Calculated properties

[DFT-r2SCAN] AlCaLiF6 (LiCAF): volume of the conventional unit cell (18 atoms) = 207.7 Å³
[DFT-PBEsol] NaGaGeSe4 (I-4): conventional cell volume = 373.1 Å³, number of atoms in the cell = 14
[DFT-PBEsol] Y2SeS (R3m, #160): conventional cell volume (hexagonal axes, 12 atoms) = 262.3 Å³, volume per atom = 21.86 Å³
[DFT-HSE06] HfSrBaS4 (Cmcm, #63): unit-cell volume (28 atoms) = 747.6 Å³, volume per atom = 26.70 Å³
[PET-OMAD-S (machine-learned potential)] RbK3F4 (Pm-3m): volume of the unit cell = 157.5 Å³, number of formula units Z = 1
[PW91] CaF2-type CoSi2: unit cell volume = 156.1 Å³, number of formula units Z = 4, volume per atom = 13.01 Å³
[r2SCANh] Bi2S3 (R-3c, #167): cell volume (hexagonal axes, 30 atoms) = 830.7 Å³
[DFT-r2SCAN] TaCr2 (P63/mmc): cell volume = 164.1 Å³, number of formula units Z = 4
[DFT-r2SCAN] InBiO3 (Pbam, #55): conventional cell volume = 572.0 Å³, number of atoms in the cell = 40, volume per atom = 14.30 Å³
[DFT-r2SCAN] NiYP (P-6m2, #187): unit cell volume (9 atoms) = 151.6 Å³
[r2SCAN+D3(BJ)-ATM] Rb2Li2ZnCdSe4 (C222): unit cell volume = 502.7 Å³, number of formula units Z = 2, volume per atom = 25.14 Å³
[DFT-PBEsol] Ag2AlBiO4 (P2/m): unit cell volume (8 atoms) = 112.8 Å³
[DFT-PBEsol] IrSr2 (Fm-3m, #225): unit-cell volume (12 atoms) = 361.9 Å³
[DFT-PBEsol] Ni3Pd2Fe (P4mm, #99): cell volume V = 72.37 Å³, number of formula units Z = 1
[DFT-PBEsol] AlPdTe4 (P-1, #2): unit-cell volume = 150.2 Å³, number of atoms in the cell = 6
[DFT-PBEsol] Sn2C3Si3 (P3m1, #156): volume of the unit cell = 122.6 Å³, number of formula units Z = 1
[DFT-PBEsol] AlAu4Ti3 (I4/mmm, #139): cell volume V (Z = 2) = 263.2 Å³, volume per atom = 16.45 Å³
[MS1] La2Rh6BC (Fm-3m): unit cell volume = 606.2 Å³, number of formula units Z = 4
[PET-OMat-S+D3(BJ) (machine-learned potential)] GaCsS2-mC16: volume of the conventional unit cell = 490.3 Å³, number of formula units Z = 4
[DFT-r2SCAN] YNi4B (P6/mmm): unit cell volume = 146.0 Å³, number of formula units Z = 2
[DFT-r2SCAN] Pt3Ge5 (P4/mmm, #123): cell volume V (Z = 1) = 145.7 Å³
[DFT-PBE] Lu4Ni2C5 (Pmm2): conventional cell volume (Z = 1) = 145.6 Å³
[AM05] TlAg2PO4 (I-42m, #121): unit cell volume (16 atoms) = 236.0 Å³, volume per atom = 14.75 Å³
[BLYP] rock-salt MgS: cell volume V (8 atoms) = 148.0 Å³, volume per atom = 18.50 Å³